Calculated properties

We ran DFT-HSE06 on LuInSe2 (R3m) (under biaxial strain of +1% in the (0001) plane) and found that its strain normal to the (0001) plane is -0.575 %.

We ran r²SCAN+D3(BJ) on As8Te3 (R-3m) (-3% biaxial strain in the (0001) plane) and found that its strain normal to the (0001) plane is 5.148 %.